DFT results

| Formula | Symmetry | Functional | Result |
|---|---|---|---|
| CaF2-type NiSi<sub>2</sub> | - | revPBE | unit cell volume 165.0 Å³; number of formula units Z 4 |
| Sc<sub>2</sub>Ag | No. 62 | r2SCAN | unit cell volume 260.5 Å³; number of atoms in the cell 12; volume per atom 21.71 Å³ |
| Zr<sub>5</sub>Ge<sub>3</sub> | No. 193 | r2SCAN | conventional cell volume (Z = 2) 317.9 Å³; volume per atom 19.87 Å³ |
| ZnPSe | Pmn21 | r2SCAN | conventional cell volume 116.9 Å³; number of formula units Z 2 |
| WGeSi | No. 15 | optB88-vdW | cell volume V (Z = 4) 178.0 Å³; volume per atom 14.83 Å³ |
| AuGaSSe | No. 160 | PBE | cell volume V (hexagonal axes) 231.4 Å³; number of atoms in the cell 12 |
| CsBa<sub>2</sub>CaF<sub>7</sub> | No. 127 | r2SCAN | unit cell volume (Z = 2) 401.9 Å³ |
| Mn3Ir | P63/mmc | r²SCAN+rVV10 | conventional cell volume 90.41 Å³; number of formula units Z 2 |